At the DFT-r2SCAN level, HfSiO4 covered by largely disordered CdPt, interfacial oxygen 7 nm⁻² (remark: a learned potential made the glass; this method failed its lab check) shows an effective work function (EWF) of 5.807 eV. According to DFT-r2SCAN, SiO2 covered by Zn3Pt (remark: a learned potential made the glass) has an effective work function (EWF) of 3.924 eV, a separated-electrode WF of 4.230 eV and a work of separation with slabs frozen at the interface geometry of 0.249 J/m^2. At the DFT-r2SCAN level, Ir3Mo on amorphous ZrO2 (remark: a learned potential made the glass; this method failed a lab check: effective work function on HfO₂) shows an effective work function (EWF) of 4.648 eV.